PBEsol+DMFT run on Fe4RuV (F-43m) finished: Sommerfeld coefficient = 117.60 mJ/(mol K²)